C6H14O5 in C2, at 6 GPa | r²SCAN+D3(BJ) | lowest Γ-point phonon frequency excluding acoustic modes (imaginary reported as negative) 74.94 cm-1
PtGeS in Pca21 | r²SCAN shifted to the HSE06 gap | na(589 nm) 5.09 | nb(589 nm) 4.92 | refractive index nc at 589 nm 5.08
VP2 in C2/m, electrons | r²SCAN with spin–orbit coupling (remark: The undoped crystal's own electrons and holes change the coefficient by 10 μV/K or more up to 10²⁰ per cm³ at 300 K, up to 10²¹ at 600 K and up to 10²¹ at 900 K, and the second set's often at heavier doping and lower temperature too. Those values hang on the overlap, and on giving electrons and holes the same relaxation time. r2SCAN can close a real gap. HSE06 gives these bands no gap) | Seebeck coefficient α for a doping density of 1e+18/cm³ at 900 K -7 uV/K | Seebeck coefficient α for a doping density of 1e+19/cm³ at 900 K -8 uV/K | Seebeck coefficient α for a doping density of 1e+20/cm³ at 900 K -14 uV/K | Seebeck coefficient α for a doping density of 1e+21/cm³ at 900 K -53 uV/K
V5Mg8O16 in P1 | r²SCAN+U | atomic volume 10.1 Å3/atom
mullite-type Al5O9B | r²SCAN shifted to the HSE06 gap | RI (long-wavelength limit) 1.58 | clamped-ion dielectric permittivity ε(∞) 2.49 | RI at 589 nm 1.59 | birefringence in the long-wavelength limit 0.014 | birefringence at 589 nm 0.014 | Vd 82
Hf2Gd2O7 in C2/m | r²SCAN shifted to the HSE06 gap | direct optical absorption onset E_onset at 1 μm⁻¹ 6.19 eV | computed optical absorption onset relative to Eg 0.46 eV | direct optical absorption onset E_onset at 10 μm⁻¹ 6.51 eV | coefficient of direct absorption for 589 nm light 0.00 per μm | ideal solar cell efficiency for a 0.5 μm thick absorber with direct absorption only 0.0 %
beta-VAgO3 in Cm | r2SCAN | linear pressure coefficient of Eg -33.7 meV/GPa | computed dE_g/d ln V 2.61 eV | computed slope of the minimum direct gap vs. ln(V/V0) 2.56 eV | incompressibility K 77.5 GPa
Sn3Ta12As in Pmmm | r2SCAN | density of states at the Fermi level 0.99 per eV per atom